DFT results

compound & symmetry & theory & remark & conduction-electron mean free path at 300 K [nm] \\
\hline
LiMg & No. 187 & GGA-PBEsol & doubtful & 10.68 \\